Crystal	Space group	Method	Energy gain of the most stable altermagnetic configuration over the lowest non-altermagnetic one [meV per magnetic atom]
CaCuO2	I4_1/amd, tetragonal	r2SCAN+U	-9.0